PET-MAD-S 1.6 (machine-learned potential) run on LaPtAuGa₂ (P4/nmm) finished: elastic constant C44 = 27.43 GPa, isotropic Poisson ratio (VRH) = 0.393, polycrystalline P-wave velocity = 3.424 km/s, polycrystalline shear wave velocity = 1.436 km/s, elastic Debye temperature θD = 177.5 K
r²SCAN run on La₃Ir₄Ga₂ (C2/m) finished: volume-normalized absorption cross section of a small nanosphere in water (400–700 nm) = 14 μm²/μm³, volume-normalized absorption cross section of a small nanosphere in water (700–1350 nm) = 5.0 μm²/μm³
r2SCAN+rVV10 run on Sr₃Sn₂O₇ (001) grown on CuInSe₂ (103) finished: ideal work of separation = 1.35 J m-2, minimum interfacial distance = 2.06 angstrom, interface dipole = -0.87 eV
r²SCAN run on ordered Mg₀.₅Cd₀.₅S (P4̄m2) finished: electron Fröhlich coupling constant = 0.784, electron polaron binding energy = 33 meV, polaron effective mass m*p (electron) = 0.27 m₀, Fröhlich coupling constant α for holes = 1.61, hole polaron binding energy = 68 meV, hole polaron effective mass = 1.4 m₀
r2SCAN+U run on tapiolite-(Mn) (MnTa₂O₆), temp. 600 K finished: cubic anharmonic force as a percentage of the harmonic force at classical thermal displacements = 20, percentage contribution of four-phonon processes to the scattering of heat-carrying phonons = 20, off-diagonal contribution to lattice thermal conductivity in percent = 25
HSE run on Sr₂ZrMoO₆ (P2₁/c) finished: max. abs. magnetic moment per Mo atom (within atomic spheres) = 1.06 Bohr magnetons
GGA-PBEsol run on Ti₃RuCu₄ (P4/mmm) finished: N(E) within ~0.2 eV of EF = 0.497 states/eV per atom, spin polarisation of the electronic states near the Fermi level = -5.88 %, isotropic shear modulus μ (Hill approximation) = 76.78 GPa, VRH-averaged elastic modulus E = 201.3 GPa, elastic constant C11 = 246.2 GPa, elastic constant C12 = 164.2 GPa
r2SCAN+U run on ZnMnSnO₄ (P4₁22) finished: maximum phonon frequency = 653 cm^-1, average phonon frequency = 331 cm^-1, Debye temperature from the mean phonon frequency = 634 K, maximum phonon gap = 0 cm^-1, zero-point energy correction = 61.5 meV per atom, cV(298 K) = 0.456 J/(g K)
r2SCAN+U run on double perovskite Ba₂CoWO₆, temp. 600 K finished: frequency at 50% cumulative lattice thermal conductivity = 74 cm^-1, frequency at 90% cumulative lattice thermal conductivity = 362 cm^-1
a learned potential run on amorphous Ge22Sb15Te63 finished: volumetric mass density = 5.644 g/cc, atomic density = 29.653 atoms/nm³, mean coordination number ⟨r⟩ = 2.974
GGA-PBEsol run on CaZnSi (P6₃/mmc) (remark: without LO-TO splitting) finished: top zone-centre optical mode = 325 cm^-1
r2SCAN+U shifted to the HSE06 gap run on Zn₂Cr₅(PO₄)₆ (P1̄) finished: theoretical E_onset − Eg = 0.62 eV, direct optical absorption onset E_onset at 10 μm⁻¹ = 5.75 eV, α_dir(589 nm) = 0.00 per μm, photovoltaic efficiency limit of a 0.5 μm film from direct optical transitions = 4.7 %
HSE run on YMgB4 (P6/mmm), 2 + 2 superlattice finished: N(E) within ~0.4 eV of EF = 0.214 states/eV per atom
r²SCAN run on Ce₂Ru₂Sn (Cmmm) finished: ε2 at 3 eV excluding the intraband (Drude) term = 22, ε2 at 5 eV excluding the intraband (Drude) term = 11
r2SCAN with HSE06 band edges run on CaZn(CO3)2 (R-3), Nd on Ca's site finished: ZPL (h⁺ capture at q = -1) = 4.93 eV, reorganization energy for hole capture by the q = -1 defect = 1.74 eV, average phonon energy for hole capture in charge state -1 = 90 meV, ΔEb (classical, nonradiative hole capture, q = -1) = 1.46 eV, peak emission energy Eem for hole capture at charge -1 (if radiative) = 3.19 eV, emission linewidth at 300 K for hole capture by the -1 charge state = 0.96 eV
r2SCAN+rVV10 run on PrTh3As4 (Cmmm) finished: particle elongation (Gibbs–Wulff construction) = 1, flatness of the equilibrium crystal habit = 1.009, area fraction of the dominant facet family in the Wulff shape = 66 %, average surface energy γ_avg of the Wulff particle = 1.01 J m-2, energy of formation of a 5 nm nanocrystal = -1.406 eV/atom, particle sphericity from the Wulff construction = 0.81